{"compound": "trigonal Sr₃Hf₂TiO₉", "space_group": "No. 164", "system": "p-type carriers", "method": "r2SCAN + spin-orbit coupling", "S (300 K, doping 1e+18 cm⁻³) [μV K⁻¹]": 726, "S (300 K, doping 1e+19 cm⁻³) [μV K⁻¹]": 528, "S (300 K, doping 1e+20 cm⁻³) [μV K⁻¹]": 332, "S (300 K, doping 1e+21 cm⁻³) [μV K⁻¹]": 153}
{"compound": "monoclinic AuPS₂", "space_group": "No. 6", "method": "r2SCAN and r2SCAN+rVV10", "largest linear electro-optic coefficient [pm/V]": 4.90, "maximum n³r [pm/V]": 88.2, "maximum n³r/ε with ε along the applied field [pm/V]": 8.70}
{"compound": "monoclinic Ca₄Al₂Si₂O₁₁", "space_group": "No. 5", "method": "r2SCAN", "elastic tensor component C44 [GPa]": 75.7, "elastic tensor component C55 [GPa]": 75.1, "elastic tensor component C66 [GPa]": 91.9, "elastic tensor component C15 [GPa]": 16.6, "elastic tensor component C25 [GPa]": -18.5, "elastic tensor component C35 [GPa]": -0.7}
{"compound": "HgBe4S5", "space_group": "I-4m2", "system": "-2% uniaxial strain along [110]", "method": "PBE0", "theoretical lowest direct bandgap [eV]": 3.792}
{"compound": "orthorhombic ordered ZrSe₁.₅S₀.₅", "space_group": "No. 31", "method": "r2SCAN+rVV10", "per-axis rms displacement of Zr atoms from equilibrium at 298 K [Å]": 0.101, "per-axis rms displacement of Se atoms from equilibrium at 298 K [Å]": 0.093, "per-axis rms displacement of S atoms from equilibrium at 298 K [Å]": 0.093}
{"compound": "orthorhombic Co₂Ni₂SnSi", "space_group": "No. 26", "system": "1 + 1 superlattice", "method": "MACE-MPA-0 (machine-learned potential)", "E_f [eV per atom]": -0.21}
{"compound": "trigonal La₃P₂S", "space_group": "No. 164", "method": "MACE-MPA-0 (machine-learned potential)", "remark": "without LO-TO splitting", "highest-frequency Γ mode without LO–TO splitting [cm⁻¹]": 254}
{"compound": "hexagonal Ca₂Pt₃Si", "space_group": "No. 194", "method": "r2SCAN", "450 nm reflectance [%]": 45, "550 nm reflectance [%]": 55, "633 nm reflectance [%]": 56, "650 nm reflectance [%]": 58}
{"compound": "rhombohedral In₃Al₂AsSb₄", "space_group": "No. 160", "method": "SevenNet-l3i5 (machine-learned potential)", "volume per atom [Å3/atom]": 32.6}
{"compound": "alpha-NiMoO4", "space_group": "C2/m", "system": "Mo and Ni on each other's sites, charge: 0", "method": "r2SCAN+U", "formation energy of a close antisite pair [eV]": 5.43}
{"compound": "orthorhombic Zn₂NBr", "space_group": "No. 33", "system": "p-type carriers", "method": "r2SCAN + spin-orbit coupling", "S (300 K, doping 1e+18 cm⁻³) [μV K⁻¹]": 658, "S (300 K, doping 1e+19 cm⁻³) [μV K⁻¹]": 460, "S (300 K, doping 1e+20 cm⁻³) [μV K⁻¹]": 270, "S (300 K, doping 1e+21 cm⁻³) [μV K⁻¹]": 110}
{"compound": "tetragonal YCuOTe", "space_group": "No. 129", "method": "HISS", "remark": "without LO-TO splitting", "highest-frequency Γ mode without LO–TO splitting [cm⁻¹]": 503}
{"compound": "tetragonal Ba₂CaB₁₈", "space_group": "No. 123", "method": "r2SCAN", "EFG V_zz (Ba) [×10²¹ V/m²]": -0.10, "(V_xx − V_yy)/V_zz at the Ba site": 0.00, "absolute value of eQV_zz/h at the barium nucleus [MHz]": 0.549, "highest-frequency Ba NQR line [MHz]": 0.274, "EFG V_zz (Ca) [×10²¹ V/m²]": -0.07, "(V_xx − V_yy)/V_zz at the Ca site": 0.00}
{"compound": "orthorhombic BiInS₂", "space_group": "No. 63", "system": "(301) surface plane", "method": "r2SCAN+rVV10", "γ_surf [J/m²]": 0.30}
{"compound": "FeB-type zirconium monogermanide", "method": "r2SCAN", "modulus of rigidity [GPa]": 75.8, "modulus of elasticity in tension [GPa]": 191, "Poisson's ratio (μ)": 0.26, "calculated density [g cm⁻³]": 7.23, "bulk modulus under hydrostatic loading [GPa]": 132, "universal elastic anisotropy index": 0.66}
{"compound": "monoclinic Na₃DyY₂S₆", "space_group": "No. 12", "method": "r2SCAN shifted to the HSE06 gap", "remark": "4f levels left out", "direct absorption onset at α = 1 μm⁻¹ [eV]": 4.07, "theoretical absorption edge offset above E_g [eV]": 0.83, "direct absorption onset at α = 10 μm⁻¹ [eV]": 4.12, "direct absorption coefficient at 589 nm [per μm]": 0.00, "ideal solar cell efficiency for a 0.5 μm thick absorber with direct absorption only [%]": 0.0}